Simulation summary

We ran r2SCAN+U on ScCr(BO3)2 (R-3) (temperature: 300) and found that its relative weight of four-phonon processes in the scattering of heat-conducting phonons at 300 K (r2SCAN+U Boltzmann transport) is 3.2 % and its phonon mean free path at 50% cumulative lattice thermal conductivity at 300 K (BTE, r2SCAN+U) is 53.3 nm.
When Ni₅O₈ (No. 10) (temperature: 300) is calculated with r2SCAN+U, the relative weight of four-phonon processes in the scattering of heat-conducting phonons at 300 K (r2SCAN+U Boltzmann transport) is 3.0 % and the phonon mean free path at 50% cumulative lattice thermal conductivity at 300 K (BTE, r2SCAN+U) is 52.3 nm.